formula & symmetry & case & functional & static dielectric constant used in AMSET & effective polar optical phonon energy [meV] \\
\hline
ordered W0.5Mo0.5O3 & R3, rhombohedral & temperature: 900, bands: hse06, carriers: electrons, doping: 19 & phonons at Γ and the response to a field (r²SCAN) & 18.4 & 78 \\